Computed values

Ti2Ni8IrPtAl4 (space group #123) was studied in r2SCAN, where its atomic volume equals 12 Å³/atom. Within r2SCAN, Sc2Au4Al3 (space group #64) is found to have an orbital-resolved DOS at EF for Sc 3d (eV⁻¹ per Sc atom) of 0.80, an orbital-resolved DOS at EF for Au 5d (eV⁻¹ per Au atom) of 0.078 and an orbital-resolved DOS at EF for Al 3p (eV⁻¹ per Al atom) of 0.25.